## CuC2O2N2H10Cl2 [P-1]
r2SCAN+rVV10 results
vibrational entropy (50 K): 27 J/(mol K)
vibrational entropy (100 K): 82 J/(mol K)
vibrational entropy (200 K): 182 J/(mol K)
vibrational entropy (298 K): 258 J/(mol K)
vibrational entropy (600 K): 435 J/(mol K)
vibrational entropy (1000 K): 604 J/(mol K)

## Cu2MgSnSe4 [I-42m]
r2SCAN meta-GGA results
vibrational entropy (50 K): 45.6 J/(mol K)
vibrational entropy (100 K): 117.6 J/(mol K)
vibrational entropy (200 K): 228.0 J/(mol K)
vibrational entropy (298 K): 301.6 J/(mol K)
vibrational entropy (600 K): 436.8 J/(mol K)
vibrational entropy (1000 K): 538.4 J/(mol K)

## SrMgO2 [Pnma]
r2SCAN meta-GGA results
vibrational entropy (50 K): 4.4 J/(mol K)
vibrational entropy (100 K): 19.2 J/(mol K)
vibrational entropy (200 K): 54.0 J/(mol K)
vibrational entropy (298 K): 83.2 J/(mol K)
vibrational entropy (600 K): 145.2 J/(mol K)
vibrational entropy (1000 K): 194.4 J/(mol K)

## tetragonal MnCuAs
r2SCAN meta-GGA results
vibrational entropy (50 K): 12.3 J/(mol K)
vibrational entropy (100 K): 40.2 J/(mol K)
vibrational entropy (200 K): 82.8 J/(mol K)
vibrational entropy (298 K): 111.0 J/(mol K)
vibrational entropy (600 K): 162.0 J/(mol K)
vibrational entropy (1000 K): 200.1 J/(mol K)